Calculated properties

Compound & Space group & Theory & Result & experiment \\
\hline
CaY2Te4 & P2/m & r2SCAN+rVV10 & elastic constant (C44) 24.6 GPa; elastic constant (C55) 29.2 GPa; elastic constant (C66) 27.1 GPa; elastic constant (C15) -12.5 GPa; elastic constant (C25) 8.1 GPa; elastic constant (C35) -2.7 GPa & - \\
Eu2O2(SO4) & C2/c, no. 15 & r2SCAN meta-GGA & elastic constant (C44) 67.5 GPa; elastic constant (C55) 45.5 GPa; elastic constant (C66) 38.2 GPa; elastic constant (C15) -11.2 GPa; elastic constant (C25) 9.6 GPa; elastic constant (C35) 4.3 GPa & - \\
ZrVO4 & C2/m, no. 12 & r2SCAN+U & elastic constant (C46) -9.1 GPa & - \\
FeNi5Cu2 & I4/mmm, no. 139 & r2SCAN meta-GGA & elastic constant (C11) 273 GPa; elastic constant (C12) 154 GPa; elastic constant (C13) 170 GPa; elastic constant (C33) 258 GPa; elastic constant (C44) 134 GPa; elastic constant (C66) 119 GPa & - \\
Ca2Co2GeN & Immm, no. 71 & r2SCAN meta-GGA & elastic constant (C11) 171 GPa; elastic constant (C12) 96.2 GPa; elastic constant (C13) 27.8 GPa; elastic constant (C22) 258 GPa; elastic constant (C23) 14.7 GPa; elastic constant (C33) 120 GPa & - \\
C17H16N2S & P-1, no. 2 & r2SCAN+rVV10 & elastic constant (C45) 0.5 GPa; elastic constant (C46) 2.9 GPa; elastic constant (C56) -2.2 GPa & - \\
BaPdZrS3 & P2_1/m, no. 11 & r2SCAN meta-GGA & elastic constant (C46) -1.2 GPa & - \\
wurtzite AgI & - & r2SCAN+rVV10 and r2SCAN & elastic constant (C11) 37.0 GPa; elastic constant (C12) 30.1 GPa; elastic constant (C13) 28.3 GPa; elastic constant (C33) 42.7 GPa; elastic constant (C44) 3.3 GPa & C11 29.3 GPa (wurtzite, 298 K), C12 21.3 GPa (β, single crystal, 298 K, constant electric field), C13 19.6 GPa (β, single crystal, 298 K, constant electric field), C33 35.4 GPa (β, single crystal, 298 K, constant electric field), C44 3.73 GPa (β, single crystal, 298 K, constant electric field) \\
V2MnIr3 & Cmmm, no. 65 & r2SCAN meta-GGA & elastic constant (C11) 349 GPa; elastic constant (C12) 182 GPa; elastic constant (C13) 206 GPa; elastic constant (C22) 364 GPa; elastic constant (C23) 195 GPa; elastic constant (C33) 398 GPa & - \\
Sc2Mn5B4 & Fmmm, no. 69 & r2SCAN meta-GGA & elastic constant (C44) 124 GPa; elastic constant (C55) 70.5 GPa; elastic constant (C66) 71.5 GPa & - \\
ordered LaTe0.75S0.25 & R-3m, no. 166 & r2SCAN+rVV10 & elastic constant (C11) 102 GPa; elastic constant (C12) 37.1 GPa; elastic constant (C13) 55.3 GPa; elastic constant (C33) 86.0 GPa; elastic constant (C44) 53.6 GPa; elastic constant (C14) -27.2 GPa & - \\
Ba2(C2HO4)2(C2O4)·2H2O & P2_1/c, no. 14 & r2SCAN+rVV10 & elastic constant (C46) -1.7 GPa & - \\
RhTeCl & C2/m, no. 12 & r2SCAN+rVV10 & elastic constant (C11) 41.6 GPa; elastic constant (C12) 15.7 GPa; elastic constant (C13) 32.0 GPa; elastic constant (C22) 106 GPa; elastic constant (C23) 38.8 GPa; elastic constant (C33) 79.7 GPa & - \\
YPd4Cu3 & P4/mmm, no. 123 & r2SCAN meta-GGA & elastic constant (C11) 204 GPa; elastic constant (C12) 91.6 GPa; elastic constant (C13) 134 GPa; elastic constant (C33) 173 GPa; elastic constant (C44) 67.2 GPa; elastic constant (C66) 50.4 GPa & - \\
AgZnIrF6 & P-31c, no. 163 & r2SCAN meta-GGA & elastic constant (C11) 98.8 GPa; elastic constant (C12) 64.6 GPa; elastic constant (C13) 45.9 GPa; elastic constant (C33) 47.1 GPa; elastic constant (C44) 15.9 GPa; elastic constant (C15) 4.4 GPa & - \\
VOF & P2_1, no. 4 & r2SCAN+U & elastic constant (C44) 69.7 GPa; elastic constant (C55) 72.0 GPa; elastic constant (C66) 130 GPa; elastic constant (C15) 1.4 GPa; elastic constant (C25) 1.1 GPa; elastic constant (C35) 0.1 GPa & - \\
C2H12Cl2N8O10Sr & P-1 & r2SCAN+rVV10 & elastic constant (C11) 40.5 GPa; elastic constant (C12) 16.5 GPa; elastic constant (C13) 17.6 GPa; elastic constant (C22) 30.7 GPa; elastic constant (C23) 15.2 GPa; elastic constant (C33) 39.5 GPa & - \\
NbMnB3 & Cmcm, no. 63 & r2SCAN meta-GGA & elastic constant (C44) 213 GPa; elastic constant (C55) 237 GPa; elastic constant (C66) 217 GPa & - \\
Ba2Rh5Si4 & Fmmm, no. 69 & r2SCAN meta-GGA & elastic constant (C44) 55.1 GPa; elastic constant (C55) 80.7 GPa; elastic constant (C66) 34.8 GPa & - \\
scheelite-type SrZnF4 & - & r2SCAN meta-GGA & elastic constant (C16) -13.0 GPa & - \\
NiScF5 & C2/c, no. 15 & r2SCAN+U & elastic constant (C46) -6.1 GPa & - \\
Ba3Ir2H12 & P-3m1, no. 164 & r2SCAN meta-GGA & elastic constant (C11) 64.2 GPa; elastic constant (C12) 29.3 GPa; elastic constant (C13) 23.2 GPa; elastic constant (C33) 54.1 GPa; elastic constant (C44) 16.9 GPa; elastic constant (C14) -5.7 GPa & - \\
Ba2AlSn3 & Cm, no. 8 & r2SCAN meta-GGA & elastic constant (C46) 2.4 GPa & - \\
Sr3Ga3Ge2SbO14 & P321, no. 150 & r2SCAN meta-GGA & elastic constant (C11) 154 GPa; elastic constant (C12) 74.8 GPa; elastic constant (C13) 77.0 GPa; elastic constant (C33) 205 GPa; elastic constant (C44) 52.1 GPa; elastic constant (C14) -6.7 GPa & - \\